Calculated properties

At the PBEsol level, AlB2-type HfB2 ((10-10) biaxial strain, ε∥ = +2.25%, ε⊥ = 0) (remark: without LO-TO splitting) shows a highest Γ-point phonon frequency of 814 cm^-1.